Task: estimate the r²SCAN+rVV10 result for La4BiO4I in P4/mmm.
Answer: unit cell volume 230.0 Å³ and number of formula units Z 1

Q: What does LDA give for tetragonal Mg₂SeS in P-4m2, no. 115?
A: The unit cell volume (4 atoms) is 95.88 Å³ and the volume per atom is 23.97 Å³.

Q: What does LDA+U give for trigonal Sr₃TiSn₂O₉ in P-3m1, no. 164?
A: The unit cell volume is 190.7 Å³ and the number of formula units Z is 1.

Task: estimate the r2SCAN result for rhombohedral Ca₂Pd₃Si in R-3m, no. 166.
Answer: conventional cell volume (hexagonal axes, 18 atoms) 327.1 Å³ and volume per atom 18.17 Å³

Task: estimate the PBE+D3 result for orthorhombic Mg₃ZnO₄ in Cmmm, no. 65.
Answer: volume of the unit cell 151.8 Å³ and number of atoms in the cell 16

Task: estimate the HSE06+D3 result for rock-salt GaN in Fm-3m, no. 225.
Answer: unit-cell volume 72.64 Å³ and number of formula units Z 4

Task: estimate the r2SCAN result for monoclinic HfTi₅N₅ in Cm, no. 8.
Answer: unit cell volume 236.3 Å³, number of atoms in the cell 22 and volume per atom 10.74 Å³

Task: estimate the r²SCAN+rVV10 result for KTe3 in Pmmn.
Answer: volume of the unit cell 292.4 Å³ and number of formula units Z 2

Task: estimate the r2SCAN result for L10 MnGa in P4/mmm.
Answer: volume of the unit cell 28.24 Å³ and number of formula units Z 1

Task: estimate the r2SCAN result for cubic Cs₂YF₆ in Fm-3m, no. 225.
Answer: unit cell volume (Z = 4) 794.9 Å³

Task: estimate the r²SCAN+rVV10 result for orthorhombic NiSeI in Pmmn, no. 59.
Answer: volume of the conventional unit cell 147.5 Å³ and number of atoms in the cell 6

Task: estimate the PBE result for cubic IrSi₂ in Fm-3m, no. 225.
Answer: cell volume V (12 atoms) 187.2 Å³ and volume per atom 15.60 Å³

Task: estimate the r2SCAN result for tetragonal K₂B₁₁C in P4mm, no. 99.
Answer: unit cell volume 144.5 Å³ and number of atoms in the cell 14

Q: What does r2SCAN give for R-Nb2O5 in C2/m?
A: The volume of the conventional unit cell is 196.4 Å³ and the number of atoms in the cell is 14.

Q: What does PBE+D3 give for α-AgF2 in Pbca?
A: The unit cell volume (12 atoms) is 169.1 Å³.

Task: estimate the r2SCAN result for cubic ZrN.
Answer: volume of the conventional unit cell 96.44 Å³ and number of formula units Z 4

Task: estimate the r2SCAN result for cubic MnF₂ in Fd-3m, no. 227.
Answer: unit cell volume 760.8 Å³ and number of atoms in the cell 24

Task: estimate the r²SCAN+SOC result for rhombohedral InB₄NAs₄ in R3m, no. 160.
Answer: cell volume V (hexagonal axes, 30 atoms) 425.5 Å³

Q: What does PBE give for cubic TcSi in Pm-3m, no. 221?
A: The cell volume (Z = 1) is 26.16 Å³.

Q: What does Stillinger-Weber (force field) give for monoclinic Zn₆S₅Se in C2, no. 5?
A: The volume of the unit cell (Z = 2) is 490.8 Å³.

Task: estimate the LDA result for PtIn2 in Fm-3m.
Answer: volume of the unit cell (12 atoms) 252.7 Å³

Task: estimate the r2SCAN result for Cs4BaI5 in I4/m.
Answer: unit cell volume (Z = 2) 1098 Å³

Task: estimate the PBE result for hexagonal HfZr in P-6m2, no. 187.
Answer: unit cell volume 45.94 Å³ and number of formula units Z 1

Task: estimate the SevenNet-l3i5 (machine-learned potential) result for trigonal GaAlN₂ in P3m1, no. 156.
Answer: unit cell volume (4 atoms) 44.66 Å³ and volume per atom 11.17 Å³